Simulation summary

[MACE-MPA-0 (machine-learned potential)] PbGeSSe [R3m]: volume of the unit cell (hexagonal axes) = 304.3 Å³, number of formula units Z = 3, volume per atom = 25.36 Å³
[DFT (PBEsol)] Si4GeC3 [P-43m]: volume of the unit cell = 101.6 Å³, number of formula units Z = 1